DFT results

## AgSbS in Pnma, no. 62, at 300 K
r2SCAN+rVV10 results
lattice thermal conductivity κL of an individual 100 nm crystallite along the a axis: 0.35 W/(m·K)
κL along b in a single 100 nm grain: 0.85 W/(m·K)
lattice thermal conductivity along the c axis within a single 100 nm grain: 0.35 W/(m·K)

## BaDy₂MnO₅ (barium dysprosium manganese oxide) in Pnma, no. 62, at 300 K
r2SCAN+U results
lattice thermal conductivity κL of an individual 100 nm crystallite along the a axis: 2.2 W/(m·K)
κL along b in a single 100 nm grain: 2.9 W/(m·K)
lattice thermal conductivity along the c axis within a single 100 nm grain: 2.0 W/(m·K)

## Li₂Ba₂US₅ (lithium barium uranium sulfide) in C2/m, no. 12, at 600 K
r2SCAN results
lattice thermal conductivity κL of an individual 100 nm crystallite along the a axis: 0.86 W/(m·K)
κL along b in a single 100 nm grain: 1.6 W/(m·K)
lattice thermal conductivity along the c axis within a single 100 nm grain: 0.66 W/(m·K)

## SrCaZnAsP in Cmc2₁, no. 36, at 300 K
r2SCAN results
lattice thermal conductivity κL of an individual 100 nm crystallite along the a axis: 2.6 W/(m·K)
κL along b in a single 100 nm grain: 1.3 W/(m·K)
lattice thermal conductivity along the c axis within a single 100 nm grain: 1.7 W/(m·K)

## Ac₂O₃ (actinium oxide) in P3̄m1, no. 164, at 300 K
r2SCAN results
lattice thermal conductivity κL of an individual 100 nm crystallite along the a axis: 3.0 W/(m·K)
κL along b in a single 100 nm grain: 3.0 W/(m·K)
lattice thermal conductivity along the c axis within a single 100 nm grain: 2.6 W/(m·K)

## EuPSe₃ in P2₁/c, no. 14, at 600 K
r2SCAN+rVV10 results
lattice thermal conductivity κL of an individual 100 nm crystallite along the a axis: 0.50 W/(m·K)
κL along b in a single 100 nm grain: 0.53 W/(m·K)
lattice thermal conductivity along the c axis within a single 100 nm grain: 0.63 W/(m·K)

## Mg₂VO₃ (magnesium vanadium oxide) in Immm, no. 71, at 600 K
r2SCAN+U results
lattice thermal conductivity κL of an individual 100 nm crystallite along the a axis: 12 W/(m·K)
κL along b in a single 100 nm grain: 9.4 W/(m·K)
lattice thermal conductivity along the c axis within a single 100 nm grain: 8.8 W/(m·K)

## Ba₃P₆O₆N₈ in P3̄, no. 147, at 600 K
r2SCAN results
lattice thermal conductivity κL of an individual 100 nm crystallite along the a axis: 2.5 W/(m·K)
κL along b in a single 100 nm grain: 2.5 W/(m·K)
lattice thermal conductivity along the c axis within a single 100 nm grain: 1.2 W/(m·K)